Calculated properties

| compound | space group | case | expt. | method | result |
|---|---|---|---|---|---|
| HfZrTiN₃ | I4mm | - | - | PBEsol | V/N 10.9 Å^3/atom |
| rock-salt lithium bromide | - | - | band gap 7.9 eV | GW (G0W0 from PBEsol) | calculated lowest direct bandgap 7.364 eV |
| Rb₂PbMgCl₆ | Fm3̄m | - | - | r²SCAN+rVV10 | net spin moment 0.00 μ_B/atom |
| ThCo₂Sn₂ | P4/nmm | - | - | PBEsol+DMFT at 600 K with a fixed double counting, paramagnetic | DMFT gap in the paramagnetic phase 0.0 eV; DMFT mass renormalization 1.5; γ per formula unit (DMFT) 21.7 mJ/(mol K²); largest instantaneous local magnetic moment along one axis from DMFT 1.47 μB; largest screened local moment along one axis from paramagnetic DMFT 0.5 μB |
| Y₅Pt₄ | Pnma | - | - | r2SCAN | mass density 9.79 g/cm3; energy above the convex hull of competing phases 9 meV atom⁻¹; cohesive energy per atom 6.04 eV/atom; total density of states (TDOS) at E_F 0.71 per eV per atom |
| Tc₂Be₃B | P6₃/mmc | - | - | r2SCAN | mass density 7.03 g/cm3; cohesive energy per atom 5.35 eV/atom; total density of states (TDOS) at E_F 0.35 per eV per atom |
| EuIr₂As₂ | P4/nmm | - | - | r2SCAN | calculated energy gap 0.00 eV |
| KLa2NbO6 | P-31m | no spin | - | r2SCAN | calculated lowest direct bandgap 3.62 eV |
| ThAu₂Ge₂ | I4/mmm | - | - | PBE | V/N 20.8 Å^3/atom |
| AgCuAl₂ | Pmm2 | - | - | MACE-MPA-0 (machine-learned potential) | V/N 15.1 Å^3/atom |
| Ba₂Pt₃O₄Cl₂ | I4/mmm | - | - | PBE | mass density 6.71 g/cm3; energy above the convex hull of competing phases 349 meV atom⁻¹; cohesive energy per atom 4.41 eV/atom; total density of states (TDOS) at E_F 0.52 per eV per atom |
| U2OsC2 | I4/mmm | - | - | PBEsol | constant-volume pressure rise per kelvin at room temperature from DFT-PBEsol 3.65 MPa/K |
| TaWMo₂ | Cmm2 | - | - | PET-OMAD-S (machine-learned potential) | lowest zone-centre optic mode frequency (negative when imaginary) 97.70 cm⁻¹ |
| IrPb2 | I4/mcm | - | - | r2SCAN | mass density 15.01 g/cm3; cohesive energy per atom 4.11 eV/atom; total density of states (TDOS) at E_F 0.46 per eV per atom |
| MgMn4Se5 | I-4 | - | - | r²SCAN+rVV10 | formation energy from the elements -1.01 eV/atom |
| PbAs₂O₆ | P3̄1m | - | - | DD-r²SCANH with spin-orbit coupling | calculated energy gap 4.65 eV |